Crystal	Symmetry	Theory	Result
AlH2P3O10	P21/c	r²SCAN	electrons per atom (filled shells, Al 3p) 0.7; band centre from the valence band top (filled shells, Al 3p) -5.21 eV; electrons per atom (filled shells, H 1s) 0.4; band centre from the valence band top (filled shells, H 1s) -7.30 eV; electrons per atom (filled shells, P 3p) 1.1; band centre from the valence band top (filled shells, P 3p) -5.58 eV
CaAu2Ga2	I4/mmm	r²SCAN	plasma frequency 6.35 eV; rms Fermi velocity 8.74 ×10⁵ m/s; resistivity times mean free path 11.1 ×10⁻¹⁶ Ω m²; lowest plasma frequency 6.32 eV; highest plasma frequency 6.42 eV; resistivity times mean free path along best axis 10.8 ×10⁻¹⁶ Ω m²